Computed values

a dielectric-dependent hybrid with spin–orbit coupling predicts that Sr0.5Pb0.5ZrO3/Ba0.5Sr0.5ZrO3 on PbZrO3(001) (remark: this method failed a lab check: barrier for electrons) has a conduction band offset ΔEc (positive if lower in Sr₀.₅Pb₀.₅ZrO₃) of -0.00930 eV.